Computed values

## VTiNbS6 in R3
PBEsol+DMFT results
electronic specific heat coefficient: 27.603 mJ/(mol K²)

## CaMgPtIn in Amm2
r2SCAN results
ΔE_hull: 13 meV atom⁻¹
crystal binding energy relative to isolated atoms: 3.75 eV atom⁻¹
density of states at the Fermi level: 0.36 per eV per atom
γ_bare: 3.40 mJ/(mol K²)
density ρ: 6.92 g/cm³
formation energy with SOC: -0.766 eV atom⁻¹

## Ba5Ti2N6 in P-1
r2SCAN results
constant-volume heat capacity (Cv, 50 K): 87 J/(mol K)
constant-volume heat capacity (Cv, 100 K): 161 J/(mol K)
constant-volume heat capacity (Cv, 200 K): 237 J/(mol K)
constant-volume heat capacity (Cv, 298 K): 273 J/(mol K)
constant-volume heat capacity (Cv, 600 K): 308 J/(mol K)
constant-volume heat capacity (Cv, 1000 K): 318 J/(mol K)

## CaMgAu in Pnma
r2SCAN results
ΔE_hull: 0.0 meV atom⁻¹
crystal binding energy relative to isolated atoms: 3.09 eV atom⁻¹
density of states at the Fermi level: 0.47 per eV per atom
γ_bare: 3.30 mJ/(mol K²)
density ρ: 6.15 g/cm³
formation energy with SOC: -0.702 eV atom⁻¹

## LaRh2SnP in P4/nmm
r2SCAN results
ΔE_hull: 21 meV atom⁻¹
crystal binding energy relative to isolated atoms: 5.32 eV atom⁻¹
density of states at the Fermi level: 0.38 per eV per atom
γ_bare: 4.45 mJ/(mol K²)
density ρ: 8.36 g/cm³
formation energy with SOC: -1.030 eV atom⁻¹

## Ni2SeS in I-42d
r2SCAN results
ΔE_hull: 89 meV atom⁻¹
crystal binding energy relative to isolated atoms: 4.03 eV atom⁻¹
density of states at the Fermi level: 0.98 per eV per atom
γ_bare: 9.24 mJ/(mol K²)
density ρ: 5.59 g/cm³

## La3RhPd2 in Cmmm
r2SCAN results
ΔE_hull: 84 meV atom⁻¹
crystal binding energy relative to isolated atoms: 4.99 eV atom⁻¹
density of states at the Fermi level: 0.56 per eV per atom
γ_bare: 7.92 mJ/(mol K²)
density ρ: 8.42 g/cm³

## Mn2AlB2 MAB phase in Cmmm, +2.4% biaxial strain in the (100) plane
PBEsol+DMFT results
electronic specific heat coefficient: 25.165 mJ/(mol K²)

## Ca3Pt2Zn9 in Immm
r2SCAN results
ΔE_hull: 39 meV atom⁻¹
crystal binding energy relative to isolated atoms: 2.67 eV atom⁻¹
density of states at the Fermi level: 0.39 per eV per atom
γ_bare: 12.9 mJ/(mol K²)
density ρ: 7.29 g/cm³
formation energy with SOC: -0.456 eV atom⁻¹

## Zr3Ti2Co4 in C2/m
r2SCAN results
ΔE_hull: 163 meV atom⁻¹
crystal binding energy relative to isolated atoms: 5.20 eV atom⁻¹
density of states at the Fermi level: 0.70 per eV per atom
γ_bare: 14.85 mJ/(mol K²)
density ρ: 7.02 g/cm³

## Ag2V2TiS6 in C2/m
PBEsol+DMFT results
electronic specific heat coefficient: 49.92 mJ/(mol K²)

## TiW7 in Im-3m
PBEsol+DMFT at 600 K with a fixed double counting results
relative DMFT spectral weight of the magnetic ions at the poorer gap edge (taken as 0 for no gap or a gap set by a wide band): 0.00 %
electronic heat capacity coefficient by DMFT: 6.16 mJ/(mol K²)

## Y4Ga6Al7 in Im-3m
r2SCAN results
ΔE_hull: 30 meV atom⁻¹
crystal binding energy relative to isolated atoms: 3.94 eV atom⁻¹
density of states at the Fermi level: 0.36 per eV per atom
γ_bare: 14.4 mJ/(mol K²)
density ρ: 4.95 g/cm³

## Sr3B2N4 in Pm-3m
r2SCAN results
constant-volume heat capacity (Cv, 50 K): 45.0 J/(mol K)
constant-volume heat capacity (Cv, 100 K): 97.2 J/(mol K)
constant-volume heat capacity (Cv, 200 K): 144.9 J/(mol K)
constant-volume heat capacity (Cv, 298 K): 167.4 J/(mol K)
constant-volume heat capacity (Cv, 600 K): 198.0 J/(mol K)
constant-volume heat capacity (Cv, 1000 K): 212.4 J/(mol K)

## CuHg2GaS4 in I-4
r2SCAN results
entropy of lattice vibrations at 50 K: 58.4 J/(mol K)
entropy of lattice vibrations at 100 K: 122.4 J/(mol K)
entropy of lattice vibrations at 200 K: 223.2 J/(mol K)
entropy of lattice vibrations at 298 K: 293.6 J/(mol K)
entropy of lattice vibrations at 600 K: 427.2 J/(mol K)
entropy of lattice vibrations at 1000 K: 528.0 J/(mol K)

## Sr2FeAlO6 in P4/mmm
r2SCAN+U results
entropy of lattice vibrations at 50 K: 8 J/(mol K)
entropy of lattice vibrations at 100 K: 42 J/(mol K)
entropy of lattice vibrations at 200 K: 126 J/(mol K)
entropy of lattice vibrations at 298 K: 199 J/(mol K)
entropy of lattice vibrations at 600 K: 354 J/(mol K)
entropy of lattice vibrations at 1000 K: 477 J/(mol K)

## CaRuGa4 in Pmma
r2SCAN results
ΔE_hull: 82 meV atom⁻¹
crystal binding energy relative to isolated atoms: 3.73 eV atom⁻¹
density of states at the Fermi level: 0.47 per eV per atom
γ_bare: 6.60 mJ/(mol K²)
density ρ: 6.35 g/cm³

## Zr3GeAs2 in Immm
r2SCAN results
ΔE_hull: 30 meV atom⁻¹
crystal binding energy relative to isolated atoms: 5.60 eV atom⁻¹
density of states at the Fermi level: 0.46 per eV per atom
γ_bare: 6.48 mJ/(mol K²)
density ρ: 6.74 g/cm³

## V4Al2CN in P-3m1
r2SCAN results
ΔE_hull: 20 meV atom⁻¹
crystal binding energy relative to isolated atoms: 5.52 eV atom⁻¹
density of states at the Fermi level: 0.56 per eV per atom
γ_bare: 10.56 mJ/(mol K²)
density ρ: 5.05 g/cm³

## Cu4Sb in I4/m
r2SCAN results
ΔE_hull: 104 meV atom⁻¹
crystal binding energy relative to isolated atoms: 3.52 eV atom⁻¹
density of states at the Fermi level: 0.28 per eV per atom
γ_bare: 3.35 mJ/(mol K²)
density ρ: 9.06 g/cm³
formation energy with SOC: 0.107 eV atom⁻¹

## MgNi2Ga2 in P4/mbm
r2SCAN results
ΔE_hull: 70 meV atom⁻¹
crystal binding energy relative to isolated atoms: 3.66 eV atom⁻¹
density of states at the Fermi level: 0.28 per eV per atom
γ_bare: 3.30 mJ/(mol K²)
density ρ: 6.93 g/cm³

## BaAgScTe3 in Cmcm
r2SCAN+rVV10 results
constant-volume heat capacity (Cv, 50 K): 79.8 J/(mol K)
constant-volume heat capacity (Cv, 100 K): 123.0 J/(mol K)
constant-volume heat capacity (Cv, 200 K): 142.2 J/(mol K)
constant-volume heat capacity (Cv, 298 K): 146.4 J/(mol K)
constant-volume heat capacity (Cv, 600 K): 148.8 J/(mol K)
constant-volume heat capacity (Cv, 1000 K): 149.4 J/(mol K)

## ZnCoAl4O8 in F-43m
r2SCAN+U results
entropy of lattice vibrations at 50 K: 4 J/(mol K)
entropy of lattice vibrations at 100 K: 25 J/(mol K)
entropy of lattice vibrations at 200 K: 99 J/(mol K)
entropy of lattice vibrations at 298 K: 181 J/(mol K)
entropy of lattice vibrations at 600 K: 377 J/(mol K)
entropy of lattice vibrations at 1000 K: 543 J/(mol K)

## NiAgBr6 in C2/m
PBEsol+DMFT results
electronic specific heat coefficient: 23.552 mJ/(mol K²)